Computed values

Compound & Symmetry & Functional & Unit-cell volume (64 atoms) [Å³] \\
\hline
Zr31GeN32 & Pm-3m & r2SCAN & 772.5 \\